{"formula": "Na8Au3", "sg": "No. 166", "xc": "r2SCAN+rVV10", "shear modulus [GPa]": 7, "Young's modulus [GPa]": 20}
{"formula": "C9H12N2O2S", "sg": "No. 4", "xc": "r2SCAN+rVV10", "electron mass (along b) [m_e]": 1.8, "electron mass (along a) [m_e]": 2.4}
{"formula": "Zr5PdIn4", "sg": "No. 123", "xc": "r2SCAN meta-GGA", "elastic constant (C11) [GPa]": 160, "elastic constant (C12) [GPa]": 69.2, "elastic constant (C13) [GPa]": 85.2, "elastic constant (C33) [GPa]": 154, "elastic constant (C44) [GPa]": 74.9, "elastic constant (C66) [GPa]": 38.5}
{"formula": "FeB4 on 6H-SiC(000-1)", "xc": "r2SCAN meta-GGA", "interface energy [J/m²]": 2.10}
{"formula": "BaLaTi2O6", "sg": "P4/mmm", "case": "Sr substituting for Ba, 1 in 4", "xc": "r2SCAN meta-GGA", "substitution energy [eV]": -0.08}
{"formula": "LaRh3SnB", "sg": "Cmcm", "xc": "r2SCAN meta-GGA", "resistivity times mean free path along worst axis [×10⁻¹⁶ Ω m²]": 45.3}
{"formula": "Ag2BeSnSe4", "sg": "No. 121", "case": "at a temperature of 300 K", "xc": "r2SCAN+rVV10", "lattice thermal conductivity [W/(m K)]": 0.91, "isotopically pure lattice thermal conductivity [W/(m K)]": 0.92, "lattice thermal conductivity in 100 nm grains [W/(m K)]": 0.77, "lattice thermal diffusivity [mm²/s]": 0.57, "isochoric heat capacity [MJ/(m³ K)]": 1.60, "heat capacity weighted anharmonic linewidth percent of frequency": 5.9}
{"formula": "ZnAl2Te3Se", "sg": "No. 1", "xc": "r2SCAN and r2SCAN+rVV10", "static permittivity": 9.4}
{"formula": "C11H12N2O3S", "sg": "No. 2", "xc": "r2SCAN + spin-orbit coupling", "valence spin splitting [meV]": 0.00, "valence spin splitting coefficient α [eV Å]": 0.00, "conduction spin splitting [meV]": 0.00, "conduction spin splitting coefficient α [eV Å]": 0.00}
{"formula": "Mg5PdCu4(110) surface", "sg": "No. 123", "case": "film 8.8 angstroms in thickness", "xc": "r2SCAN meta-GGA", "surface energy [J/m²]": 1.10}
{"formula": "Rh4Pt2Be5(001) surface", "sg": "No. 107", "xc": "RPBE", "adsorption energy of N by RPBE [eV]": -0.59, "adsorption energy of O by RPBE [eV]": 0.52, "adsorption energy of N less that of O by RPBE [eV]": -1.12}
{"formula": "VIr3/c-BN(110) interface", "xc": "r2SCAN meta-GGA", "interface energy [J/m²]": 4.02}
{"formula": "WCo3", "sg": "No. 59", "xc": "r2SCAN meta-GGA", "computed band gap [eV]": 0.00}
{"formula": "MnRu4Sn3", "sg": "No. 139", "xc": "r2SCAN meta-GGA", "net moment [μB per atom]": 0.00}
{"formula": "K4NaCuO2S", "sg": "No. 123", "xc": "r2SCAN+rVV10", "mean electron mass [electron masses]": 0.70}
{"formula": "YbCl2 (ytterbium(II) chloride)", "sg": "No. 61", "xc": "DD-RSH-CAM with spin-orbit coupling", "computed excess of the least direct gap over the band gap by DD-RSH-CAM [eV]": 0.00}